Computed values

| Crystal | Symmetry | Case | Functional | Remark | m_e* [m_e] |
|---|---|---|---|---|---|
| Li4Cs4Te3Se | I4mm, tetragonal | - | optB88-vdW | - | 0.25 |
| RbKNaAs (rubidium potassium sodium arsenide) | P-3m1, trigonal | - | r2SCAN+rVV10 | - | 0.16 |
| Na2CeCuF8 (sodium cerium copper fluoride) | P-1, triclinic | - | r²SCAN | - | 17.00 |
| ZnBr3 (zinc bromide) | C2, monoclinic | - | LDA | doubtful | 1.19 |
| CdZnMg2SSe3 | Cm, monoclinic | SL with (m, n) = (2, 2) | HLE16 | - | 0.25 |
| CaAgW2O8 (calcium silver tungsten oxide) | P-1, triclinic | - | r²SCAN | - | 3.30 |
| Na2SnZrSe3S | Pm | - | HSE | - | 0.64 |
| ilmenite-type zinc metagermanate | - | - | AK13 | - | 0.30 |